First-principles data

Formula	Symmetry	Case	Functional	Result
Ba<sub>2</sub>I<sub>6</sub>KNa	No. 146	-	r2SCAN+rVV10	avg. Bader vol. (K) 22.2 Å^3; avg. Bader vol. (Na) 10.4 Å^3; avg. Bader vol. (Ba) 30.3 Å^3; avg. Bader vol. (I) 60.6 Å^3
La<sub>4</sub>NSe<sub>2</sub>Te	No. 63	-	r2SCAN+rVV10	calculated bandgap 0.00 eV
MgNbZn<sub>2</sub>	No. 123	(110)-oriented surface, 4.1 Å thick film	PBEsol	vacuum work function 3.64 eV
HgBeSe2	I-42d	Se vacancy, in the growth that favours it most	r2SCAN with HSE06 band edges	formation energy (E<sub>F</sub> = E<sub>g</sub>/2) 1.39 eV